Simulation summary

NaAc(CO3)2 (Pmc21)
functional: r2SCAN meta-GGA
m*_DOS (electrons): 0.89 mₑ
effective conduction band density of states (300 K): 2.1e+19 per cm³
ΔE to next CB: 0.20 eV
effective mass of holes: 5.1 mₑ
valence-band density-of-states effective mass: 7.0 mₑ
effective density of states for holes at room temperature: 4.7e+20 per cm³

LiMgBr3 (C2/m)
functional: r2SCAN+rVV10
m*_DOS (electrons): 0.33 mₑ
effective conduction band density of states (300 K): 4.9e+18 per cm³
ΔE to next CB: 1.09 eV
effective mass of holes: 1.7 mₑ
valence-band density-of-states effective mass: 5.1 mₑ
effective density of states for holes at room temperature: 2.9e+20 per cm³

CaCu₃O₄ (Pm-3n)
functional: r2SCAN meta-GGA
m*_DOS (electrons): 2.6 mₑ
effective conduction band density of states (300 K): 1e+20 per cm³
energy offset of the next same-spin conduction band: 0.00 eV
effective mass of holes: 2.4 mₑ
valence-band density-of-states effective mass: 4.7 mₑ
effective density of states for holes at room temperature: 2.5e+20 per cm³

PdTiTeO₆ (P-31c)
functional: r2SCAN meta-GGA
m*_DOS (electrons): 21 mₑ
effective conduction band density of states (300 K): 2.5e+21 per cm³
energy offset of the next same-spin conduction band: 0.06 eV
effective mass of holes: 5.2 mₑ
valence-band density-of-states effective mass: 8.0 mₑ
effective density of states for holes at room temperature: 5.6e+20 per cm³

Cd4ZnS5 (R3m)
functional: r2SCAN meta-GGA
m*_DOS (electrons): 0.17 mₑ
effective conduction band density of states (300 K): 1.7e+18 per cm³
ΔE to next CB: 0.99 eV
effective mass of holes: 1.0 mₑ
valence-band density-of-states effective mass: 1.9 mₑ
effective density of states for holes at room temperature: 6.5e+19 per cm³

CsTb₂Ag₃Se₅ (Cmcm)
functional: r2SCAN+rVV10
m*_DOS (electrons): 0.23 mₑ
effective conduction band density of states (300 K): 2.8e+18 per cm³
ΔE to next CB: 0.39 eV
effective mass of holes: 0.53 mₑ
valence-band density-of-states effective mass: 0.69 mₑ
effective density of states for holes at room temperature: 1.4e+19 per cm³

Cu₂Zn₃(AsO₄)₄ (P1)
functional: r2SCAN meta-GGA
m*_DOS (electrons): 8.6 mₑ
effective conduction band density of states (300 K): 6.3e+20 per cm³
ΔE to next CB: 0.17 eV
effective mass of holes: 19 mₑ
valence-band density-of-states effective mass: 17 mₑ
effective density of states for holes at room temperature: 1.7e+21 per cm³

Li₂AcUF₈ (I-4)
functional: r2SCAN+U
m*_DOS (electrons): 0.38 mₑ
effective conduction band density of states (300 K): 6e+18 per cm³
energy offset of the next same-spin conduction band: 0.37 eV
separation between the spin-up and spin-down conduction band minima: 0.18 eV
valence-band density-of-states effective mass: 34 mₑ
effective density of states for holes at room temperature: 4.9e+21 per cm³

B₂O₃ (R-3c)
functional: r2SCAN+rVV10
m*_DOS (electrons): 0.74 mₑ
effective conduction band density of states (300 K): 1.6e+19 per cm³
ΔE to next CB: 1.65 eV
effective mass of holes: 1.9 mₑ
valence-band density-of-states effective mass: 11 mₑ
effective density of states for holes at room temperature: 8.7e+20 per cm³

Fr₂KBiF₆ (Fm-3m)
functional: r2SCAN meta-GGA
m*_DOS (electrons): 3.9 mₑ
effective conduction band density of states (300 K): 2e+20 per cm³
ΔE to next CB: 0.25 eV
effective mass of holes: 4.3 mₑ
valence-band density-of-states effective mass: 8.6 mₑ
effective density of states for holes at room temperature: 6.4e+20 per cm³

AgInZrS₄ (Imma)
functional: r2SCAN meta-GGA
m*_DOS (electrons): 0.43 mₑ
effective conduction band density of states (300 K): 7.1e+18 per cm³
ΔE to next CB: 0.32 eV
effective mass of holes: 0.92 mₑ
valence-band density-of-states effective mass: 1.4 mₑ
effective density of states for holes at room temperature: 4.2e+19 per cm³

Ag2BiSbS4 (Imma)
functional: r2SCAN meta-GGA
m*_DOS (electrons): 1.2 mₑ
effective conduction band density of states (300 K): 3.2e+19 per cm³
ΔE to next CB: 0.04 eV
effective mass of holes: 0.44 mₑ
valence-band density-of-states effective mass: 0.92 mₑ
effective density of states for holes at room temperature: 2.2e+19 per cm³

CsSbTeO6 (P312)
functional: r2SCAN meta-GGA
m*_DOS (electrons): 0.55 mₑ
effective conduction band density of states (300 K): 1e+19 per cm³
ΔE to next CB: 2.62 eV
effective mass of holes: 4.7 mₑ
valence-band density-of-states effective mass: 5.9 mₑ
effective density of states for holes at room temperature: 3.6e+20 per cm³

Al₂WO₆ (P-31m)
functional: r2SCAN meta-GGA
m*_DOS (electrons): 7.1 mₑ
effective conduction band density of states (300 K): 4.7e+20 per cm³
ΔE to next CB: 0.00 eV
effective mass of holes: 0.93 mₑ
valence-band density-of-states effective mass: 1.3 mₑ
effective density of states for holes at room temperature: 3.9e+19 per cm³

In(SO₄)(OH) (C2/c)
functional: r2SCAN meta-GGA
m*_DOS (electrons): 0.46 mₑ
effective conduction band density of states (300 K): 7.9e+18 per cm³
ΔE to next CB: 3.20 eV
effective mass of holes: 2.1 mₑ
valence-band density-of-states effective mass: 2.3 mₑ
effective density of states for holes at room temperature: 8.7e+19 per cm³

Ag₂PuBr₆ (P2₁/c)
functional: r2SCAN+rVV10
m*_DOS (electrons): 11 mₑ
effective conduction band density of states (300 K): 9.1e+20 per cm³
energy offset of the next same-spin conduction band: 0.00 eV
separation between the spin-up and spin-down conduction band minima: 1.40 eV
effective mass of holes: 2.2 mₑ
valence-band density-of-states effective mass: 2.7 mₑ

La₂MgO₄ (Cmce)
functional: r2SCAN meta-GGA
m*_DOS (electrons): 1.1 mₑ
effective conduction band density of states (300 K): 3e+19 per cm³
ΔE to next CB: 0.69 eV
effective mass of holes: 2.6 mₑ
valence-band density-of-states effective mass: 4.7 mₑ
effective density of states for holes at room temperature: 2.5e+20 per cm³

TlHgAsS₃ (Cmce)
functional: r2SCAN+rVV10
m*_DOS (electrons): 0.61 mₑ
effective conduction band density of states (300 K): 1.2e+19 per cm³
ΔE to next CB: 0.31 eV
effective mass of holes: 1.5 mₑ
valence-band density-of-states effective mass: 2.1 mₑ
effective density of states for holes at room temperature: 7.9e+19 per cm³

ZnVF₆ (C2/m)
functional: r2SCAN+U
m*_DOS (electrons): 21 mₑ
effective conduction band density of states (300 K): 2.3e+21 per cm³
energy offset of the next same-spin conduction band: 0.00 eV
separation between the spin-up and spin-down conduction band minima: 0.73 eV
effective mass of holes: 21 mₑ
valence-band density-of-states effective mass: 19 mₑ

RbMgPuTe₃ (P2₁/m)
functional: r2SCAN+rVV10
m*_DOS (electrons): 10 mₑ
effective conduction band density of states (300 K): 8.5e+20 per cm³
energy offset of the next same-spin conduction band: 0.00 eV
effective mass of holes: 0.75 mₑ
valence-band density-of-states effective mass: 2.6 mₑ
effective density of states for holes at room temperature: 1.1e+20 per cm³

CaTi₂TeO₈ (C2/m)
functional: r2SCAN meta-GGA
m*_DOS (electrons): 2.7 mₑ
effective conduction band density of states (300 K): 1.1e+20 per cm³
ΔE to next CB: 0.67 eV
effective mass of holes: 2.1 mₑ
valence-band density-of-states effective mass: 2.1 mₑ
effective density of states for holes at room temperature: 7.5e+19 per cm³

LaScGe₂O₇ (C2)
functional: r2SCAN meta-GGA
m*_DOS (electrons): 0.51 mₑ
effective conduction band density of states (300 K): 9.2e+18 per cm³
ΔE to next CB: 0.83 eV
effective mass of holes: 2.4 mₑ
valence-band density-of-states effective mass: 4.2 mₑ
effective density of states for holes at room temperature: 2.2e+20 per cm³

BaYAgTe3 (P21/m)
functional: r2SCAN+rVV10
m*_DOS (electrons): 0.73 mₑ
effective conduction band density of states (300 K): 1.6e+19 per cm³
ΔE to next CB: 0.39 eV
effective mass of holes: 0.59 mₑ
valence-band density-of-states effective mass: 0.81 mₑ
effective density of states for holes at room temperature: 1.8e+19 per cm³

C₁₄H₁₈Br₂I₂N₂ (P-1)
functional: r2SCAN+rVV10
m*_DOS (electrons): 18 mₑ
effective conduction band density of states (300 K): 1.9e+21 per cm³
ΔE to next CB: 0.40 eV
effective mass of holes: 9.0 mₑ
valence-band density-of-states effective mass: 9.4 mₑ
effective density of states for holes at room temperature: 7.2e+20 per cm³

KNO (C2/m)
functional: r2SCAN meta-GGA
m*_DOS (electrons): 5.9 mₑ
effective conduction band density of states (300 K): 3.6e+20 per cm³
ΔE to next CB: 3.88 eV
effective mass of holes: 3.3 mₑ
valence-band density-of-states effective mass: 6.5 mₑ
effective density of states for holes at room temperature: 4.1e+20 per cm³

Fr₂UBr₆ (Fm-3m)
functional: r2SCAN+U
m*_DOS (electrons): 8.2 mₑ
effective conduction band density of states (300 K): 5.8e+20 per cm³
energy offset of the next same-spin conduction band: 0.01 eV
separation between the spin-up and spin-down conduction band minima: 1.01 eV
effective mass of holes: 8.8 mₑ
valence-band density-of-states effective mass: 3.7 mₑ

Ba₄ZnPu₃O₁₂ (P-1)
functional: r2SCAN meta-GGA
m*_DOS (electrons): 25 mₑ
effective conduction band density of states (300 K): 3.1e+21 per cm³
energy offset of the next same-spin conduction band: 0.00 eV
valence-band density-of-states effective mass: 21 mₑ
effective density of states for holes at room temperature: 2.4e+21 per cm³
VB1–VB2 splitting in the spin channel of the VBM: 0.00 eV

K3Lu(PO4)2 (P-3)
functional: r2SCAN meta-GGA
m*_DOS (electrons): 0.49 mₑ
effective conduction band density of states (300 K): 8.7e+18 per cm³
ΔE to next CB: 0.83 eV
effective mass of holes: 19 mₑ
valence-band density-of-states effective mass: 25 mₑ
effective density of states for holes at room temperature: 3.2e+21 per cm³

C₁₆H₁₂N₄O₂S (P-1)
functional: r2SCAN+rVV10
m*_DOS (electrons): 5.2 mₑ
effective conduction band density of states (300 K): 3e+20 per cm³
ΔE to next CB: 0.01 eV
effective mass of holes: 1.2 mₑ
valence-band density-of-states effective mass: 3.3 mₑ
effective density of states for holes at room temperature: 1.5e+20 per cm³

Pb₄Sn₂Sb₂O₁₃ (Imm2)
functional: r2SCAN meta-GGA
m*_DOS (electrons): 0.30 mₑ
effective conduction band density of states (300 K): 4.2e+18 per cm³
ΔE to next CB: 1.37 eV
effective mass of holes: 3.9 mₑ
valence-band density-of-states effective mass: 7.2 mₑ
effective density of states for holes at room temperature: 4.9e+20 per cm³

RbCoSbF₆ (P3)
functional: r2SCAN+U
m*_DOS (electrons): 11 mₑ
effective conduction band density of states (300 K): 8.6e+20 per cm³
energy offset of the next same-spin conduction band: 0.71 eV
separation between the spin-up and spin-down conduction band minima: 0.87 eV
effective mass of holes: 4.7 mₑ
valence-band density-of-states effective mass: 7.6 mₑ

KPbBiBr₆ (P-31c)
functional: r2SCAN+rVV10
m*_DOS (electrons): 0.71 mₑ
effective conduction band density of states (300 K): 1.5e+19 per cm³
ΔE to next CB: 0.12 eV
effective mass of holes: 5.1 mₑ
valence-band density-of-states effective mass: 6.1 mₑ
effective density of states for holes at room temperature: 3.8e+20 per cm³